DFT results

| formula | space group | method | result |
|---|---|---|---|
| RbSrSbCl6 | P312 | r²SCAN0 | volume of the conventional unit cell 319.5 Å³; number of formula units Z 1 |
| LiFeSiO4 | #7 | r²SCAN+U | volume of the conventional unit cell 166.0 Å³; number of formula units Z 2 |
| zinc-blende CdSe | - | WC | unit cell volume (Z = 4) 222.9 Å³ |
| intermetallic Mg2RuSn | #194 | MACE-MPA-0 (machine-learned potential) | conventional cell volume (8 atoms) 158.2 Å³; volume per atom 19.78 Å³ |